PuCs$_{2}$Br$_{4}$ (No. 139) by r²SCAN+U -> total magnetic moment per atom 0.86 μ_B/atom